First-principles data

r2SCAN meta-GGA gives InAs3O9 (Cc, no. 9) an elastic modulus c11 of 87.4 GPa, an elastic modulus c12 of 39.0 GPa, an elastic modulus c13 of 19.1 GPa, an elastic modulus c22 of 86.5 GPa, an elastic modulus c23 of 27.9 GPa and an elastic modulus c33 of 54.3 GPa.
r2SCAN meta-GGA predicts that SrInGe (C2/m, no. 12) has an elastic modulus c44 of 33.8 GPa, an elastic modulus c55 of 26.8 GPa, an elastic modulus c66 of 20.4 GPa, an elastic modulus c15 of -9.3 GPa, an elastic modulus c25 of 7.8 GPa and an elastic modulus c35 of -2.8 GPa.
r2SCAN meta-GGA gives Sc2ZrRh3Si3 (Amm2, no. 38) an elastic modulus c11 of 251 GPa, an elastic modulus c12 of 126 GPa, an elastic modulus c13 of 141 GPa, an elastic modulus c22 of 301 GPa, an elastic modulus c23 of 98.1 GPa and an elastic modulus c33 of 283 GPa.
r2SCAN meta-GGA gives BiGaIr2S6 (P2_1/m, no. 11) an elastic modulus c11 of 85.6 GPa, an elastic modulus c12 of 37.1 GPa, an elastic modulus c13 of 27.1 GPa, an elastic modulus c22 of 193 GPa, an elastic modulus c23 of 45.1 GPa and an elastic modulus c33 of 115 GPa.